First-principles data

crystal; symmetry; method; net magnetisation [μB per formula unit]
AlZnSr2Ge2; P-6m2, hexagonal; r2SCAN; 0.00